{"compound": "Ba₂LaRuO₆", "space_group": "R3̄", "system": "+2% axial strain along [112̄0] at fixed cross-section", "method": "hybrid DFT (HSE06)", "remark": "not the ground state", "lowest optical-branch frequency at the BZ center (negative for an imaginary mode) [1/cm]": 38.83}